Calculated properties

Task: estimate the r2SCAN meta-GGA result for ordered LaIn₀.₂₅Al₀.₇₅ [R3̄m, rhombohedral] (remark: metallic, and in good metals electrons carry most of the heat).
Answer: ratio of bulk modulus to shear modulus 1.79, compressional wave velocity 4.06 km/s, shear-wave speed cs 2.30 km/s, average acoustic velocity 2.56 km/s, Debye temperature 249 K and minimum lattice thermal conductivity κ_min 0.52 W m-1 K-1

Q: What does r2SCAN+rVV10 give for BaCa₂SbP [P4mm, tetragonal]?
A: The ratio of bulk modulus to shear modulus is 2.48, the compressional wave velocity is 3.71 km/s, the shear-wave speed cs is 1.90 km/s, the average acoustic velocity is 2.13 km/s, the Debye temperature is 189 K and the minimum lattice thermal conductivity κ_min is 0.37 W m-1 K-1.

Task: estimate the r2SCAN meta-GGA result for YGaAl [C2/m, monoclinic] (remark: metallic, and in good metals electrons carry most of the heat).
Answer: ratio of bulk modulus to shear modulus 1.40, compressional wave velocity 5.63 km/s, shear-wave speed cs 3.41 km/s, average acoustic velocity 3.76 km/s, Debye temperature 409 K and minimum lattice thermal conductivity κ_min 0.92 W m-1 K-1

Q: What does r2SCAN meta-GGA give for LiIO₄ [P2₁/c, monoclinic]?
A: The ratio of bulk modulus to shear modulus is 1.82, the compressional wave velocity is 3.64 km/s, the shear-wave speed cs is 2.05 km/s, the average acoustic velocity is 2.28 km/s, the Debye temperature is 279 K and the minimum lattice thermal conductivity κ_min is 0.73 W m-1 K-1.

Q: What does r2SCAN+rVV10 give for CuMg₂GeSe₄ [I4̄2m, tetragonal] (remark: metallic, and in good metals electrons carry most of the heat)?
A: The ratio of bulk modulus to shear modulus is 7.44, the compressional wave velocity is 3.89 km/s, the shear-wave speed cs is 1.31 km/s, the average acoustic velocity is 1.49 km/s, the Debye temperature is 152 K and the minimum lattice thermal conductivity κ_min is 0.43 W m-1 K-1.

Q: What does r2SCAN meta-GGA give for Nb5Si [Cmmm] (remark: metallic, and in good metals electrons carry most of the heat)?
A: The ratio of bulk modulus to shear modulus is 4.34, the compressional wave velocity is 5.45 km/s, the shear-wave speed cs is 2.29 km/s, the average acoustic velocity is 2.59 km/s, the Debye temperature is 298 K and the minimum lattice thermal conductivity κ_min is 0.84 W m-1 K-1.

Task: estimate the r2SCAN meta-GGA result for ScCu₂Zn [P6₃/mmc, hexagonal] (remark: metallic, and in good metals electrons carry most of the heat).
Answer: ratio of bulk modulus to shear modulus 2.68, compressional wave velocity 5.01 km/s, shear-wave speed cs 2.50 km/s, average acoustic velocity 2.80 km/s, Debye temperature 338 K and minimum lattice thermal conductivity κ_min 0.91 W m-1 K-1

Q: What does r2SCAN meta-GGA give for YbCu4In [F-43m] (remark: metallic, and in good metals electrons carry most of the heat)?
A: The ratio of bulk modulus to shear modulus is 2.16, the compressional wave velocity is 4.22 km/s, the shear-wave speed cs is 2.26 km/s, the average acoustic velocity is 2.52 km/s, the Debye temperature is 303 K and the minimum lattice thermal conductivity κ_min is 0.79 W m-1 K-1.

Task: estimate the r2SCAN meta-GGA result for Ca₃Cu₄Si₄ [Immm, orthorhombic] (remark: metallic, and in good metals electrons carry most of the heat).
Answer: ratio of bulk modulus to shear modulus 1.59, compressional wave velocity 6.07 km/s, shear-wave speed cs 3.55 km/s, average acoustic velocity 3.94 km/s, Debye temperature 454 K and minimum lattice thermal conductivity κ_min 1.1 W m-1 K-1

Q: What does r2SCAN meta-GGA give for LaPtGa₂Al₄ [P4/mmm, tetragonal] (remark: metallic, and in good metals electrons carry most of the heat)?
A: The ratio of bulk modulus to shear modulus is 1.60, the compressional wave velocity is 5.39 km/s, the shear-wave speed cs is 3.15 km/s, the average acoustic velocity is 3.49 km/s, the Debye temperature is 391 K and the minimum lattice thermal conductivity κ_min is 0.92 W m-1 K-1.

Task: estimate the r2SCAN meta-GGA result for BaC2O2N2 [R-3c].
Answer: ratio of bulk modulus to shear modulus 4.02, compressional wave velocity 4.24 km/s, shear-wave speed cs 1.83 km/s, average acoustic velocity 2.07 km/s, Debye temperature 255 K and minimum lattice thermal conductivity κ_min 0.75 W m-1 K-1

Q: What does r2SCAN meta-GGA give for NaBC₄O₈ [Cmcm, orthorhombic]?
A: The ratio of bulk modulus to shear modulus is 1.66, the compressional wave velocity is 4.38 km/s, the shear-wave speed cs is 2.53 km/s, the average acoustic velocity is 2.81 km/s, the Debye temperature is 370 K and the minimum lattice thermal conductivity κ_min is 1.0 W m-1 K-1.

Task: estimate the r2SCAN+U result for CuNiF₅ [P1̄, triclinic].
Answer: ratio of bulk modulus to shear modulus 1.67, compressional wave velocity 4.58 km/s, shear-wave speed cs 2.64 km/s, average acoustic velocity 2.93 km/s, Debye temperature 379 K and minimum lattice thermal conductivity κ_min 1.0 W m-1 K-1

Task: estimate the r2SCAN meta-GGA result for Y₄Pt₃Ag [Pm, monoclinic] (remark: metallic, and in good metals electrons carry most of the heat).
Answer: ratio of bulk modulus to shear modulus 3.15, compressional wave velocity 3.82 km/s, shear-wave speed cs 1.81 km/s, average acoustic velocity 2.03 km/s, Debye temperature 214 K and minimum lattice thermal conductivity κ_min 0.52 W m-1 K-1

Q: What does r2SCAN meta-GGA give for LaRhAl [Pnma, orthorhombic] (remark: metallic, and in good metals electrons carry most of the heat)?
A: The ratio of bulk modulus to shear modulus is 3.75, the compressional wave velocity is 4.16 km/s, the shear-wave speed cs is 1.85 km/s, the average acoustic velocity is 2.08 km/s, the Debye temperature is 225 K and the minimum lattice thermal conductivity κ_min is 0.57 W m-1 K-1.

Q: What does r2SCAN meta-GGA give for Nd₇Pt₃ [P6₃mc, hexagonal] (remark: metallic, and in good metals electrons carry most of the heat)?
A: The ratio of bulk modulus to shear modulus is 3.34, the compressional wave velocity is 2.91 km/s, the shear-wave speed cs is 1.35 km/s, the average acoustic velocity is 1.52 km/s, the Debye temperature is 147 K and the minimum lattice thermal conductivity κ_min is 0.33 W m-1 K-1.